Computed values

* orthorhombic FeY₂C₄ (space group #72): DFT-r2SCAN 0 K compliance matrix element S11 4.81 1/TPa, 0 K compliance matrix element S22 8.17 1/TPa, 0 K compliance matrix element S33 3.17 1/TPa, 0 K compliance matrix element S12 -3.39 1/TPa, 0 K compliance matrix element S13 -0.02 1/TPa, 0 K compliance matrix element S23 -1.15 1/TPa
* rhombohedral WY₆O₁₂ (space group #148): DFT-r2SCAN combined compliance S11 + S12 (0 K) 3.44 1/TPa, 0 K compliance matrix element S13 -1.23 1/TPa, 0 K compliance matrix element S33 4.62 1/TPa
* orthorhombic FeTaSi (space group #62): DFT-r2SCAN 0 K compliance matrix element S11 4.28 1/TPa, 0 K compliance matrix element S22 5.92 1/TPa, 0 K compliance matrix element S33 4.05 1/TPa, 0 K compliance matrix element S12 -2.60 1/TPa, 0 K compliance matrix element S13 -0.15 1/TPa, 0 K compliance matrix element S23 -1.78 1/TPa